Simulation summary

Task: estimate the r²SCAN+DMFT at 600 K with a fixed double counting result for tetragonal PdCoSe2 in P42/mmc, no. 131 (double counting: fixed, bands: r2scan, kelvin: 600).
Answer: relative DMFT spectral weight of the magnetic ions at the poorer gap edge (taken as 0 for no gap or a gap set by a wide band) 0.00 %

Q: What does PBEsol+DMFT at 600 K with a fixed double counting give for monoclinic Ga6Rh4FeLi in C2/m, no. 12 (double counting: fixed, bands: pbesol, kelvin: 600)?
A: The relative DMFT spectral weight of the magnetic ions at the poorer gap edge (taken as 0 for no gap or a gap set by a wide band) is 0.00 %.

Q: What does PBEsol+DMFT at 600 K give for CuSiO3 in P21/m?
A: The relative DMFT spectral weight of the magnetic ions at the poorer gap edge (taken as 0 for no gap or a gap set by a wide band) is 42 %.

Task: estimate the r²SCAN+DMFT at 600 K with a fixed double counting result for tetragonal NbSe4 in P4/mcc, no. 124.
Answer: relative DMFT spectral weight of the magnetic ions at the poorer gap edge (taken as 0 for no gap or a gap set by a wide band) 0.00 %

Task: estimate the r²SCAN+DMFT at 600 K result for monoclinic Cu4Na3O8 in C2/m, no. 12 (double counting: following, bands: r2scan, kelvin: 600).
Answer: relative DMFT spectral weight of the magnetic ions at the poorer gap edge (taken as 0 for no gap or a gap set by a wide band) 0.00 %

Task: estimate the r²SCAN+DMFT at 600 K result for orthorhombic Cu3GeSi2O9 in Pmma, no. 51 (double counting: following, bands: r2scan, kelvin: 600).
Answer: relative DMFT spectral weight of the magnetic ions at the poorer gap edge (taken as 0 for no gap or a gap set by a wide band) 54 %

Q: What does PBEsol+DMFT at 600 K with a fixed double counting give for cubic Fe13Ge3 in Pm-3m, no. 221?
A: The relative DMFT spectral weight of the magnetic ions at the poorer gap edge (taken as 0 for no gap or a gap set by a wide band) is 0.00 % and the mean persistent Fe moment (DMFT) is 1.61 Bohr magnetons.

Task: estimate the PBEsol+DMFT at 600 K with a fixed double counting result for Ti3Co5 in Im-3m (double counting: fixed, bands: pbesol, kelvin: 600).
Answer: relative DMFT spectral weight of the magnetic ions at the poorer gap edge (taken as 0 for no gap or a gap set by a wide band) 0.00 %

Q: What does PBEsol+DMFT at 600 K give for SrMnZr2O6 in R3 (double counting: following, bands: pbesol, kelvin: 600)?
A: The relative DMFT spectral weight of the magnetic ions at the poorer gap edge (taken as 0 for no gap or a gap set by a wide band) is 1 % and the mean persistent Mn moment (DMFT) is 4.86 Bohr magnetons.

Task: estimate the r²SCAN+DMFT at 300 K with a fixed double counting result for tetragonal Fe3B2 in P4/mbm, no. 127 (double counting: fixed, bands: r2scan, kelvin: 300).
Answer: relative DMFT spectral weight of the magnetic ions at the poorer gap edge (taken as 0 for no gap or a gap set by a wide band) 0.00 %

Q: What does PBEsol+DMFT at 600 K give for VLuO3 perovskite?
A: The relative DMFT spectral weight of the magnetic ions at the poorer gap edge (taken as 0 for no gap or a gap set by a wide band) is 84 %.

Q: What does PBEsol+DMFT at 600 K with a fixed double counting give for orthorhombic Fe4MnSi3 in Amm2, no. 38?
A: The relative DMFT spectral weight of the magnetic ions at the poorer gap edge (taken as 0 for no gap or a gap set by a wide band) is 0.00 % and the mean persistent Mn moment (DMFT) is 2.30 Bohr magnetons.

Task: estimate the r²SCAN+DMFT at 600 K with a fixed double counting result for tetragonal Al17BeFe9 in I4mm, no. 107 (double counting: fixed, bands: r2scan, kelvin: 600).
Answer: relative DMFT spectral weight of the magnetic ions at the poorer gap edge (taken as 0 for no gap or a gap set by a wide band) 0.00 %